First-principles data

1. Zr on N-terminated diamond(111): r2SCAN with HSE06 band edges (remark: this method failed its lab check) Schottky barrier Φn 3.80 eV, Schottky barrier Φp 1.50 eV
2. YbMg2Bi2 in #164: r2SCAN+SOC (remark: The undoped crystal's own electrons and holes change the coefficient by 10 μV/K or more up to 10²¹ per cm³ at 300 K, up to 10²¹ at 600 K and up to 10²¹ at 900 K, and the second set's often at heavier doping and lower temperature too. Those values, of which some even have their sign reversed, hang on the overlap, and on giving electrons and holes the same relaxation time. r2SCAN can close a real gap; The holes are so heavy that they may hop rather than move in bands, which the calculation assumes) σ/τ (undoped, 300 K) 23 ×10¹⁸ per Ω m s, σ/τ (undoped, 600 K) 49 ×10¹⁸ per Ω m s, σ/τ (undoped, 900 K) 76 ×10¹⁸ per Ω m s
3. Mn2Ti3O8 in C2/m: r2SCAN+U constant-volume specific heat capacity at 298 K 0.645 kJ/(kg K)
4. Ni2As3 in #167: DFT (r2SCAN) volume-normalized absorption cross section of a small nanosphere in water (400–700 nm) 11 μm²/μm³, volume-normalized absorption cross section of a small nanosphere in water (700–1350 nm) 3.7 μm²/μm³
5. Ca2LaZn9 in #166: DFT (r2SCAN) G-modulus 35.8 GPa, Young modulus 91.0 GPa, transverse contraction ratio 0.27, ρ_calc 5.99 g/cc, bulk modulus (K) 65.7 GPa, universal elastic anisotropy index 0.12
6. MgIrGa5 in #123: DFT (r2SCAN) bare intraband plasma frequency ħω_p 5.08 eV, smallest principal value of unscreened ħω_p 4.55 eV, first (lowest) plasmon energy 14.69 eV, plasmonic FOM (−Re ε/Im ε) at 633 nm 0.02, solar absorptance at zero transmittance 36 %, visible light transmission (VLT) through a 10 nm film 13 %
7. VO(SO4)·6H2O in #2: r2SCAN+U+rVV10 stiffness matrix element C24 -2.3 GPa, stiffness matrix element C25 -2.1 GPa, stiffness matrix element C26 13.6 GPa, stiffness matrix element C34 -2.9 GPa, stiffness matrix element C35 -3.0 GPa, stiffness matrix element C36 3.5 GPa
8. Cs2ZnSiO4 in #36: DFT (r2SCAN) conduction-band density-of-states effective mass 0.40 m_e, 300 K effective density of conduction-band states NC 6.4e+18 per cm³, ΔE to next CB 1.79 eV, valence-band hole effective mass 9.4 m_e, hole density-of-states effective mass 7.0 m_e, effective DOS Nv (T = 300 K) 4.6e+20 per cm³
9. Pd5TlAs in #123: DFT (r2SCAN) percent change in lattice parameter a per 1% change in volume 0.32, relative change in cell parameter c (%) for a relative volume change of 1% 0.35
10. trirutile-type NiTa2O6: r2SCAN+U formation energy relative to the convex hull 0.0 meV/atom, ρ_calc 8.41 g/cc, formation enthalpy with spin-orbit coupling -2.791 eV/atom
11. Ba3MnSb2O9 in C2/c: r2SCAN+U formation energy relative to the convex hull 0.0 meV/atom, ρ_calc 6.40 g/cc, formation enthalpy with spin-orbit coupling -2.475 eV/atom
12. Sr3Al2Ge2 in #71: DFT (r2SCAN) ρ_calc 3.87 g/cc, energy above the lowest-energy combination of other phases -55 meV/atom, cohesion energy 3.51 eV/atom, electronic DOS g(EF) 0.27 per eV per atom
13. MoFe2Pt3 in P4/mmm, (110) surface, 7.6 Å film: DFT (r2SCAN) average DOS within approximately ±0.2 eV of the Fermi level 0.787 states/eV per atom, spin polarization ratio near the Fermi energy -39.04 %, largest single-site spin moment (m_max) 3.408 Bohr magnetons
14. Mg2Si in #225: r2SCAN+D4 frequency of the q = 0 transverse optical mode 289 1/cm; vs experiment: zone-centre TO phonon 267 cm⁻¹ (fluorite, infrared-active F1u mode)
15. TiS2/1L BiOI junction: r2SCAN+rVV10 unrelaxed work of separation W_sep 0.231 J/m², equilibrium interlayer distance deq 3.46 Å, WF of the contact 5.97 eV, ΔE_vac on adding the sheet -0.187 eV
16. RbTlUCl6 in #163: r2SCAN+U conduction-band density-of-states effective mass 22 m_e, 300 K effective density of conduction-band states NC 2.6e+21 per cm³, splitting between the lowest CB and the next like-spin CB 0.00 eV, separation between Ec↑ and Ec↓ 0.89 eV, valence-band hole effective mass 16 m_e, hole density-of-states effective mass 6.1 m_e
17. Y6PdZn5 (011) surface in #71, top layer Y, then Zn and Y and, on the other side, top layer Zn, then Y and Zn: DFT (r2SCAN) surface energy averaged over both terminations 1.36 J/m², mean tensile surface stress τ (in-plane average) 1.0 N/m
18. SbH3SO4F6 in #2: r2SCAN+rVV10 shifted to the HSE06 gap E_onset (direct absorption, α = 1/μm) 7.42 eV, computed optical absorption onset relative to Eg 0.64 eV, E_onset (direct absorption, α = 10/μm) 8.19 eV, direct absorption coefficient at 589 nm 0.00 per μm, ideal PCE at 0.5 μm absorber thickness (direct transitions only) 0.0 %
19. NiCu3Zn2 in #12: DFT (r2SCAN) imaginary part of the dielectric constant due to interband transitions at 3 eV 8.1, imaginary part of the dielectric constant due to interband transitions at 5 eV 7.4
20. La3CoBi in #221: r2SCAN+rVV10 bandgap calculated with spin–orbit coupling (SOC) 0.00 eV
21. Ta2VSe2S4 in #160: DFT-PBEsol transport spin polarization P (majority minus minority) 13 %
22. Co6GaSn (001) surface in #123: DFT (r2SCAN) electron work function 4.43 eV
23. Ga0.9Ta0.1O1.6/4H-SiC insulator-semiconductor interface: r2SCAN with hybrid band edges (remark: a learned potential made the glass; this method failed a lab check: barrier for electrons) conduction band offset (Ga0.9Ta0.1O1.6 relative to 4H-SiC) -0.779 eV
24. Ta2VCo9 in P4/mmm: DFT (r2SCAN) Ta spin moment magnitude (with SOC) 0.27 Bohr magnetons, V spin moment magnitude (with SOC) 1.11 Bohr magnetons, spin contribution to the total magnetic moment with SOC 5.65 μB per formula unit